First-principles data

formula	symmetry	system	method	remark	result
Pb4CdSTe4	R-3m	+2% uniaxial strain along [1-100]	HSE06	-	theoretical minimum vertical band gap 1.072 eV; E(ε) − E(0) 1.568 meV per atom; uniaxial stress σ (positive in tension) 0.760 GPa
HfTiFe2	P4/mmm	-	r2SCAN	-	Bader volume averaged over Hf sites 13.2 Å³; Bader volume averaged over Ti sites 9.7 Å³; Bader volume averaged over Fe sites 16.5 Å³
HfPd4Al3	R-3m	-3% biaxial strain in the (0001) plane	SCAN	-	near-Fermi-level density of states (DOS, window half-width ≈ 0.2 eV) 0.499 states/eV per atom
trigonal LiTlTcBr$_{6}$	P$\bar{3}$1c	-	r2SCAN+rVV10 shifted to the HSE06 gap	-	theoretical absorption onset relative to the band gap 0.21 eV; direct optical absorption onset E$_{onset}$ at 10 μm⁻¹ 2.35 eV; optical absorption coefficient for vertical transitions at a wavelength of 589 nm 0.13 per μm; theoretical maximum power conversion efficiency of a 0.5 μm thick solar cell from direct absorption 17.1 %
InGa2Sb3	Cc	at 300 K	r2SCAN+rVV10	-	third-order force as a percentage of the second-order force for classical thermal displacements 18; 100 × τ$_{4ph}$⁻¹/τ$_{total}$⁻¹ for heat-carrying modes 14; coherence contribution to lattice thermal conductivity in percent 1
W3Si on amorphous ZrO2	-	-	r2SCAN	a learned potential made the glass	electrode work function (WF) after interface cleavage 4.361 eV; unrelaxed interfacial separation energy per unit area 2.220 J/m²
tetragonal KCuO	I4/mmm	-	r2SCAN	-	stiffness matrix element C$_{11}$ 63.2 GPa; stiffness matrix element C$_{12}$ 29.5 GPa; stiffness matrix element C$_{13}$ 17.3 GPa; stiffness matrix element C$_{33}$ 65.3 GPa; stiffness matrix element C$_{44}$ 9.0 GPa; stiffness matrix element C$_{66}$ 23.6 GPa
hexagonal Ti$_{2}$Mn$_{3}$Ga	P6$_{3}$/mmc	-	r2SCAN	With all its spins parallel, the crystal lies 194 meV per spin above this order in r2SCAN, which is far more than in the model. So its spins don't follow the model, and none of these values can be relied on	mean sphere-integrated spin moment per Mn atom 2.92 μ_B